Computed values

r²SCAN run on CeAg3F8 (R-3m) finished: volume of the conventional unit cell (hexagonal axes, Z = 3) = 516.6 Å³
r²SCAN run on Mg2Ti3O8 (C2/m) finished: unit cell volume = 286.0 Å³, number of formula units Z = 2
GGA-PBEsol run on Zr5Al3N (P63/mcm) finished: cell volume V (18 atoms) = 322.0 Å³
MACE-MPA-0 (machine-learned potential) run on ScAsO3 (R3m) finished: cell volume V (hexagonal axes, Z = 3) = 227.4 Å³, volume per atom = 15.16 Å³
r²SCAN run on V5Ga2P (I4/mcm) finished: unit-cell volume = 420.8 Å³, number of formula units Z = 4
r²SCAN run on TaAg2Pt2 (Cm) finished: unit cell volume (Z = 2) = 162.2 Å³
HSE06+D3(BJ) run on tetraarsenic triselenide (As4Se3) (Pnma) finished: volume of the conventional unit cell (28 atoms) = 719.1 Å³
r2SCAN+rVV10 run on MnFeAl (P63/mmc) finished: cell volume V = 79.44 Å³, number of atoms in the cell = 6, volume per atom = 13.24 Å³